Calculated properties

Task: estimate the r2SCAN meta-GGA result for Mn2Fe2SiP (Pm).
Answer: magnetic moment 9.2 μB/formula unit

Q: What does DFT (PBE) give for V3Al (Pm-3n)?
A: The magnetic moment is 0.93 μB/formula unit.

Q: What does r2SCAN meta-GGA give for SrPtZn3Ge (P-6m2)?
A: The magnetic moment is 0.00 μB/formula unit.

Task: estimate the HSE06 hybrid DFT result for RuPtAgAl (F-43m) (remark: another spin order may be lower).
Answer: magnetic moment 2.02 μB/formula unit

Q: What does r2SCAN meta-GGA give for PuSn3 (Pm-3m) (remark: not the ground state)?
A: The magnetic moment is 5.54 μB/formula unit.

Task: estimate the r2SCAN meta-GGA result for HfMnSi2 (Pbam).
Answer: magnetic moment 0.00 μB/formula unit

Task: estimate the r2SCAN meta-GGA result for Fe2Ga3N5 (Imm2).
Answer: magnetic moment 0.00 μB/formula unit

Task: estimate the DFT (PBEsol) result for lutetium cobaltite perovskite (Pnma).
Answer: magnetic moment 0.00 μB/formula unit

Task: estimate the HSE06 hybrid DFT result for Cu5FeSc6O13 (P-6m2).
Answer: magnetic moment 0.00 μB/formula unit

Task: estimate the r2SCAN meta-GGA result for LaPd6Pb (Fm-3m).
Answer: magnetic moment 0.00 μB/formula unit

Task: estimate the r2SCAN meta-GGA result for Ba4SnIr2O12 (R-3m) (remark: the magnetic order is undecided).
Answer: magnetic moment 0.00 μB/formula unit

Q: What does DFT (PBE) give for Hf4V2O11 (C2/m)?
A: The magnetic moment is 0.00 μB/formula unit.